At the r²SCAN level, Cr4AlB6 (space group Cmmm) shows a percent change of axes for 1 percent of volume (a) of 0.28, a percent change of axes for 1 percent of volume (b) of 0.31 and a percent change of axes for 1 percent of volume (c) of 0.41.
At the r²SCAN level, FeNi4Pd (space group C2/m) shows an elastic constant (C44) of 134 GPa, an elastic constant (C55) of 86.5 GPa, an elastic constant (C66) of 127 GPa, an elastic constant (C15) of 31.1 GPa, an elastic constant (C25) of 1.4 GPa and an elastic constant (C35) of -32.2 GPa.
At the r2SCAN+rVV10 level, RbGd2AgS4 (space group Cmcm) shows a mean Bader charge (Rb) of 0.81 e, a mean Bader charge (Ag) of 0.27 e, a mean Bader charge (Gd) of 1.93 e and a mean Bader charge (S) of -1.23 e.
According to r²SCAN, TiPd2In2 (space group Pmmn) has an elastic constant (C11) of 179 GPa, an elastic constant (C12) of 71.4 GPa, an elastic constant (C13) of 94.6 GPa, an elastic constant (C22) of 183 GPa, an elastic constant (C23) of 93.2 GPa and an elastic constant (C33) of 175 GPa.
At the r²SCAN level, beta-LaSc3(BO3)4(01-12) surface (terminated by a half layer of O, with ScB, a half layer of O and O beneath) shows a filled surface states above valence top of 0.36 eV, an empty surface states below conduction bottom of 0.31 eV and a tensile surface stress averaged over directions of 1.1 N/m.
At the r2SCAN+rVV10 level, InGaP2(001) [zincblende (100)] on Sr4As2O(001) shows a shortest distance across of 2.60 Å.
At the r²SCAN level, Ba2SrIrO6 (space group Fm-3m) shows a field gradient Vzz (Ba) of 0.38 ×10²¹ V/m², a field gradient's asymmetry (Ba) of 0.01, a quadrupole coupling size (Ba) of 2.17 MHz, a highest NQR line (Ba) of 1.08 MHz, a field gradient Vzz (Sr) of -0.21 ×10²¹ V/m² and a field gradient's asymmetry (Sr) of 0.02.
At the r2SCAN+rVV10 level, ZrInBi (space group I4/mmm) shows a quadrupole coupling size (In) of 65.6 MHz, a highest NQR line (In) of 10.9 MHz, a field gradient Vzz (Bi) of -24.3 ×10²¹ V/m², a field gradient's asymmetry (Bi) of 0.00, a quadrupole coupling size (Bi) of 248 MHz and a highest NQR line (Bi) of 41.3 MHz.